First-principles data

At the r2SCAN+rVV10 with HSE06 band edges level, Br on Se's site in Ba2P2Se6 (space group P21/c) (site 4e at 0.33 0.52 0.26, in the growth that favours it most) shows a charge-state +1 formation energy (E$_F$ at the VB maximum) of -0.12 eV, a charge-state 0 formation energy (E$_F$ at the VB maximum) of 1.29 eV and a charge-state -1 formation energy (E$_F$ at the VB maximum) of 2.88 eV.